Simulation summary

HSE06 predicts that the (0001) face of Cu3 In2 (No. 164) (16.1 Å thick layer) (remark: doubtful: it includes the strain energy of another functional's geometry) has a surface energy of 1.08 J/m^2. r2SCAN predicts that La1 N3 W1 (No. 26) has a nitrogen 2p occupation number per atom of 4.0 and a barycentre of the filled part of the N 2p band referenced to the valence band edge E$_{v}$ of -3.04 eV.